DFT results

* LaAg2ZnF8 in P-1, triclinic: r2SCAN principal EFG component Vzz at the Ag site 6.83 ×10²¹ V/m², asymmetry parameter of the electric field gradient at Ag 0.95, principal EFG component Vzz at the La site -12.0 ×10²¹ V/m², asymmetry parameter of the electric field gradient at La 0.99, magnitude of the La quadrupole coupling constant 59.5 MHz, La NQR frequency ν_NQR (highest line) 11.4 MHz
* TmAgHfS4 in Imma, orthorhombic: r2SCAN principal EFG component Vzz at the Ag site 0.49 ×10²¹ V/m², asymmetry parameter of the electric field gradient at Ag 0.44, principal EFG component Vzz at the Hf site -8.56 ×10²¹ V/m², asymmetry parameter of the electric field gradient at Hf 0.29, magnitude of the Hf quadrupole coupling constant 698 MHz, Hf NQR frequency ν_NQR (highest line) 148 MHz
* Zr4NS in I41md: r2SCAN principal EFG component Vzz at the N site 0.61 ×10²¹ V/m², asymmetry parameter of the electric field gradient at N 0.63, magnitude of the N quadrupole coupling constant 0.300 MHz, N NQR frequency ν_NQR (highest line) 0.272 MHz, principal EFG component Vzz at the S site -1.43 ×10²¹ V/m², asymmetry parameter of the electric field gradient at S 0.32
* KLiBe2F6 in C2/c, monoclinic: r2SCAN principal EFG component Vzz at the K site 1.59 ×10²¹ V/m², asymmetry parameter of the electric field gradient at K 0.05, magnitude of the K quadrupole coupling constant 2.32 MHz, K NQR frequency ν_NQR (highest line) 1.16 MHz, principal EFG component Vzz at the Li site -0.076 ×10²¹ V/m², asymmetry parameter of the electric field gradient at Li 0.54
* C15H10N2OS in P-1, triclinic: r2SCAN+rVV10 principal EFG component Vzz at the O site 17.1 ×10²¹ V/m², asymmetry parameter of the electric field gradient at O 0.71, magnitude of the O quadrupole coupling constant 10.6 MHz, O NQR frequency ν_NQR (highest line) 2.95 MHz, principal EFG component Vzz at the S site -22.0 ×10²¹ V/m², asymmetry parameter of the electric field gradient at S 0.84
* VPdAu in I4mm, tetragonal: r2SCAN principal EFG component Vzz at the V site 0.50 ×10²¹ V/m², magnitude of the V quadrupole coupling constant 0.632 MHz, V NQR frequency ν_NQR (highest line) 0.129 MHz, principal EFG component Vzz at the Pd site 3.37 ×10²¹ V/m², asymmetry parameter of the electric field gradient at Pd 0.05
* Ag2SnAsS4 in P1: r2SCAN principal EFG component Vzz at the Sn site -7.94 ×10²¹ V/m², asymmetry parameter of the electric field gradient at Sn 0.48, principal EFG component Vzz at the As site -13.0 ×10²¹ V/m², asymmetry parameter of the electric field gradient at As 0.16, magnitude of the As quadrupole coupling constant 97.9 MHz, As NQR frequency ν_NQR (highest line) 49.2 MHz
* Ba2SrTi2O7 in I4/mmm, tetragonal: r2SCAN principal EFG component Vzz at the Ba site 0.033 ×10²¹ V/m², asymmetry parameter of the electric field gradient at Ba 0.00, magnitude of the Ba quadrupole coupling constant 0.187 MHz, Ba NQR frequency ν_NQR (highest line) 0.094 MHz, principal EFG component Vzz at the Sr site 0.58 ×10²¹ V/m², asymmetry parameter of the electric field gradient at Sr 0.00
* Ba3SiO5 in I4/mcm: r2SCAN principal EFG component Vzz at the Si site -0.82 ×10²¹ V/m², asymmetry parameter of the electric field gradient at Si 0.00
* Ba2AmMoO6 in C2/m, monoclinic: r2SCAN+U principal EFG component Vzz at the Ba site 3.55 ×10²¹ V/m², asymmetry parameter of the electric field gradient at Ba 0.89, magnitude of the Ba quadrupole coupling constant 20.3 MHz, Ba NQR frequency ν_NQR (highest line) 11.4 MHz, principal EFG component Vzz at the Mo site -4.83 ×10²¹ V/m²
* WMo6 in I4/mmm, tetragonal: r2SCAN principal EFG component Vzz at the W site -1.10 ×10²¹ V/m², asymmetry parameter of the electric field gradient at W 0.00
* La2Mg3Co2 in C2/m, monoclinic: r2SCAN principal EFG component Vzz at the La site 2.96 ×10²¹ V/m², asymmetry parameter of the electric field gradient at La 0.94, magnitude of the La quadrupole coupling constant 14.8 MHz, La NQR frequency ν_NQR (highest line) 2.86 MHz, principal EFG component Vzz at the Co site -2.62 ×10²¹ V/m², asymmetry parameter of the electric field gradient at Co 0.59
* TmNi4P2 in P42/mnm: r2SCAN principal EFG component Vzz at the Ni site -1.52 ×10²¹ V/m², asymmetry parameter of the electric field gradient at Ni 0.28, magnitude of the Ni quadrupole coupling constant 5.95 MHz, Ni NQR frequency ν_NQR (highest line) 3.01 MHz, principal EFG component Vzz at the P site 2.05 ×10²¹ V/m², asymmetry parameter of the electric field gradient at P 0.61
* Y2FeIrGa4 in Amm2, orthorhombic: r2SCAN principal EFG component Vzz at the Fe site 5.51 ×10²¹ V/m², asymmetry parameter of the electric field gradient at Fe 0.26
* Sr3Pb3SnS8 in R-3m, rhombohedral: r2SCAN+rVV10 principal EFG component Vzz at the Sr site 3.80 ×10²¹ V/m², asymmetry parameter of the electric field gradient at Sr 0.48, magnitude of the Sr quadrupole coupling constant 28.0 MHz, Sr NQR frequency ν_NQR (highest line) 4.58 MHz, principal EFG component Vzz at the Pb site -5.39 ×10²¹ V/m², asymmetry parameter of the electric field gradient at Pb 0.94
* TiTaBi in P4/nmm: r2SCAN+rVV10 principal EFG component Vzz at the Ti site 0.89 ×10²¹ V/m², asymmetry parameter of the electric field gradient at Ti 0.00, magnitude of the Ti quadrupole coupling constant 5.31 MHz, Ti NQR frequency ν_NQR (highest line) 1.14 MHz, principal EFG component Vzz at the Ta site 15.7 ×10²¹ V/m², asymmetry parameter of the electric field gradient at Ta 0.00
* Na3LiBr4 in Cmmm, orthorhombic: r2SCAN+rVV10 principal EFG component Vzz at the Li site 0.008 ×10²¹ V/m², asymmetry parameter of the electric field gradient at Li 0.34, magnitude of the Li quadrupole coupling constant 0.0079 MHz, Li NQR frequency ν_NQR (highest line) 0.004 MHz
* Ba2Co(PO4)2 in P2_1/c, monoclinic: r2SCAN+U principal EFG component Vzz at the Co site 6.69 ×10²¹ V/m², asymmetry parameter of the electric field gradient at Co 0.95, magnitude of the Co quadrupole coupling constant 68.0 MHz, Co NQR frequency ν_NQR (highest line) 13.1 MHz
* Ba6RhAs2Br3 in C2/m: r2SCAN+rVV10 principal EFG component Vzz at the Rh site 0.15 ×10²¹ V/m², asymmetry parameter of the electric field gradient at Rh 0.96, principal EFG component Vzz at the As site 3.81 ×10²¹ V/m², asymmetry parameter of the electric field gradient at As 0.00, magnitude of the As quadrupole coupling constant 28.6 MHz, As NQR frequency ν_NQR (highest line) 14.3 MHz
* SrCdCl4 in I4_1/a, tetragonal: r2SCAN+rVV10 principal EFG component Vzz at the Cl site 9.20 ×10²¹ V/m², asymmetry parameter of the electric field gradient at Cl 0.40, magnitude of the Cl quadrupole coupling constant 18.2 MHz, Cl NQR frequency ν_NQR (highest line) 9.32 MHz
* Ag2CuAlF6 in C2/m, monoclinic: r2SCAN principal EFG component Vzz at the Ag site -6.99 ×10²¹ V/m², asymmetry parameter of the electric field gradient at Ag 0.14, principal EFG component Vzz at the Cu site 4.67 ×10²¹ V/m², asymmetry parameter of the electric field gradient at Cu 0.28, magnitude of the Cu quadrupole coupling constant 24.8 MHz, Cu NQR frequency ν_NQR (highest line) 12.6 MHz
* La2Ir3Al5 in Ibam, orthorhombic: r2SCAN principal EFG component Vzz at the La site 4.24 ×10²¹ V/m², magnitude of the La quadrupole coupling constant 21.1 MHz, La NQR frequency ν_NQR (highest line) 4.52 MHz
* Y6Ag5Al in Cmmm, orthorhombic: r2SCAN principal EFG component Vzz at the Al site -0.46 ×10²¹ V/m², asymmetry parameter of the electric field gradient at Al 0.87, magnitude of the Al quadrupole coupling constant 1.63 MHz, Al NQR frequency ν_NQR (highest line) 0.442 MHz
* MgAg2Ga in P4/mmm, tetragonal: r2SCAN principal EFG component Vzz at the Ga site -3.81 ×10²¹ V/m², asymmetry parameter of the electric field gradient at Ga 0.00, magnitude of the Ga quadrupole coupling constant 15.7 MHz, Ga NQR frequency ν_NQR (highest line) 7.87 MHz
* C14H16N4O4Sn in P-1, triclinic: r2SCAN+rVV10 principal EFG component Vzz at the Sn site -54.0 ×10²¹ V/m², asymmetry parameter of the electric field gradient at Sn 0.21
* Fe2Ga in P6_3/mmc, hexagonal: r2SCAN principal EFG component Vzz at the Ga site 1.93 ×10²¹ V/m², asymmetry parameter of the electric field gradient at Ga 0.00, magnitude of the Ga quadrupole coupling constant 7.98 MHz, Ga NQR frequency ν_NQR (highest line) 3.99 MHz
* AgCuInGaTe4 in I-4, tetragonal: r2SCAN+rVV10 principal EFG component Vzz at the Ag site 1.84 ×10²¹ V/m², asymmetry parameter of the electric field gradient at Ag 0.00, principal EFG component Vzz at the Cu site 0.35 ×10²¹ V/m², asymmetry parameter of the electric field gradient at Cu 0.00, magnitude of the Cu quadrupole coupling constant 1.87 MHz, Cu NQR frequency ν_NQR (highest line) 0.933 MHz
* Ba3Zn2(BO3)3F in Pnma, orthorhombic: r2SCAN principal EFG component Vzz at the Zn site -3.93 ×10²¹ V/m², asymmetry parameter of the electric field gradient at Zn 0.61, magnitude of the Zn quadrupole coupling constant 11.6 MHz, Zn NQR frequency ν_NQR (highest line) 3.27 MHz, principal EFG component Vzz at the F site 1.39 ×10²¹ V/m², asymmetry parameter of the electric field gradient at F 0.11
* La2Pt15Au2 in R-3m, rhombohedral: r2SCAN principal EFG component Vzz at the La site 9.17 ×10²¹ V/m², asymmetry parameter of the electric field gradient at La 0.00, magnitude of the La quadrupole coupling constant 45.7 MHz, La NQR frequency ν_NQR (highest line) 9.79 MHz
* KBi2 in Fd-3m, cubic: r2SCAN+rVV10 principal EFG component Vzz at the K site 0.00 ×10²¹ V/m², principal EFG component Vzz at the Bi site 48.0 ×10²¹ V/m², asymmetry parameter of the electric field gradient at Bi 0.00, magnitude of the Bi quadrupole coupling constant 490 MHz, Bi NQR frequency ν_NQR (highest line) 81.7 MHz
* zirconium diarsenide (ZrAs2) in Pnma, orthorhombic: r2SCAN principal EFG component Vzz at the Zr site -1.84 ×10²¹ V/m², asymmetry parameter of the electric field gradient at Zr 0.66, magnitude of the Zr quadrupole coupling constant 7.83 MHz, Zr NQR frequency ν_NQR (highest line) 2.19 MHz
* SrPt2S4 in P2_1/m, monoclinic: r2SCAN principal EFG component Vzz at the Sr site -3.85 ×10²¹ V/m², asymmetry parameter of the electric field gradient at Sr 0.27, magnitude of the Sr quadrupole coupling constant 28.4 MHz, Sr NQR frequency ν_NQR (highest line) 4.70 MHz